Computed values

Calculations on Ag1 F3 Pd1 in P2₁/m with r²SCAN yield an E_above_hull of 7 meV/atom, a cohesive energy of 3.24 eV/atom and a density ρ of 6.39 g/cm³.